DFT results

## ZnCd3Hg2O6 (zinc cadmium mercury oxide) (Cm, No. 8)
hybrid DFT (HSE06) results
remark: doubtful: the cell and its end members may not have kept one structure
energy of mixing from Cd2HgO3 and Zn2HgO3 in the R-3m structure: 20.08 meV/atom